Computed values

crystal, space group, case, theory, remark, result
monoclinic CuAgZnZrSe4, "C2, monoclinic", -, r2SCAN, -, onset of strong absorption (10 per μm) 2.048 eV; reflectance at 589 nm 35.11 %; refractive index at 589 nm 3.814; extinction coefficient at 589 nm 0.581; refractive index at 193 nm 1.858; extinction coefficient at 193 nm 1.404
orthorhombic Cs2AgCl, "Cmcm, orthorhombic", -, PBEsol, -, lowest optical phonon at the zone centre (negative if imaginary) 17.22 cm⁻¹
monoclinic Ca2Al3Si4, "P21, monoclinic", "Mg_Ca (site 1 of 2), 1-in-8 replacement", SevenNet-l3i5 (machine-learned potential), -, substitution energy 1.41 eV
monoclinic RbLiZrS3, "P21/m, monoclinic", -, r2SCAN shifted to the HSE06 gap, -, calculated onset above band gap 0.19 eV; direct absorption at 589 nm 0.00 per μm; efficiency of an ideal solar cell 0.5 μm thick by direct absorption 10.1 %
orthorhombic C4H4N2, "Pnnm, orthorhombic", -, r2SCAN+rVV10, -, magnetic moment 0.00 μB/atom
triclinic FeIn2Te3Se, "P1, triclinic", -, r2SCAN+rVV10, -, largest spin moment within a sphere 3.29 μB
CsRbRu2O8, C2/m, -, r2SCAN, -, volume 19.5 Å³/atom
monoclinic CsGaS3, "P21/c, monoclinic", -, r2SCAN, -, static dielectric constant 8.3
monoclinic Na2CeNdSe4, "P2/m, monoclinic", -, r2SCAN+rVV10, -, volume 27.1 Å³/atom
hexagonal Ba3MgRh2O9, "P63/mmc, hexagonal", -, r2SCAN, without LO-TO splitting, highest zone-center phonon 727 cm-1
orthorhombic ZrRhP, "Pnma, orthorhombic", -, r2SCAN, -, resistivity times mean free path along worst axis 182 ×10⁻¹⁶ Ω m²
C-type VP3O9, "Cc, monoclinic", -, r2SCAN+U shifted to the HSE06 gap, -, onset of direct absorption at 1 per μm 3.51 eV; calculated onset above band gap 0.18 eV; onset of direct absorption at 10 per μm 5.74 eV; direct absorption at 589 nm 0.00 per μm; efficiency of an ideal solar cell 0.5 μm thick by direct absorption 0.9 %
orthorhombic KEuZnS3, "Cmcm, orthorhombic", -, HSE06, -, calculated band gap 1.02 eV
Y2PtSi3, P6/mmm, "(0001) surface, ending in PtSi3 over 2 Y", r2SCAN, -, work function 4.98 eV
CsKHfF6, P312, -, PBEsol, -, elastic constant C33 14.73 GPa; elastic constant C44 7.68 GPa; Poisson's ratio (Hill average) 0.316; longitudinal speed of sound in a polycrystal 2.600 km/s; transverse speed of sound in a polycrystal 1.349 km/s; elastic Debye temperature 158.4 K
orthorhombic Y2IrO6, "P212121, orthorhombic", (100) facet, r2SCAN, -, surface energy 1.05 J/m2
NiAu2F8, C2, -, r2SCAN+U+rVV10, -, formation energy -1.44 eV/atom
CoSi2(110) [Fm-3m] deposited on PrMg2(110) [Fd-3m], -, -, r2SCAN+rVV10, -, work of separation 2.73 J/m²; shortest distance across 2.49 Å; contact potential 1.38 eV
tetragonal La5Sb2NSe, "P4/mmm, tetragonal", -, r2SCAN+rVV10, -, formation energy -1.47 eV/atom
NiAs2/diamond(001), -, -, r2SCAN with HSE06 band edges, this method failed its lab check, electron barrier 4.42 eV; hole barrier 0.88 eV
rhombohedral Cs2CuNi3F12, "R-3m, rhombohedral", -, r2SCAN+U, -, field gradient Vzz (Cu) -0.33 ×10²¹ V/m²; field gradient's asymmetry (Cu) 0.00; quadrupole coupling size (Cu) 1.78 MHz; highest NQR line (Cu) 0.889 MHz; field gradient Vzz (Ni) -2.06 ×10²¹ V/m²
ScHfSi2, Amm2, -, r2SCAN, -, mean Bader basin volume (Sc) 11.0 Å³; mean Bader basin volume (Hf) 15.6 Å³; mean Bader basin volume (Si) 21.4 Å³
triclinic K2U3O8(IO3)4, "P-1, triclinic", -, r2SCAN, -, calculated band gap 2.36 eV
hexagonal DyNiIn, "P-62m, hexagonal", -, r2SCAN, -, wavelength (dip in reflectance) 620 nm; reflectance (dip in reflectance) 51 %